DFT results

r²SCAN run on potassium calcium beryllium fluoride (K2CaBeF6) (Fm-3m) finished: unit-cell volume (Z = 4) = 512.8 Å³, volume per atom = 12.82 Å³
SevenNet-l3i5 (machine-learned potential) run on yttrium copper oxide (YCu2O4) (I41/a) finished: unit-cell volume = 313.5 Å³, number of formula units Z = 4, volume per atom = 11.20 Å³
MACE-MPA-0 (machine-learned potential) run on barium strontium oxide (BaSr3O4) (Pm-3m) finished: unit-cell volume (8 atoms) = 149.9 Å³
r²SCAN run on bcc antimony finished: unit-cell volume = 53.71 Å³, number of atoms in the cell = 2, volume per atom = 26.85 Å³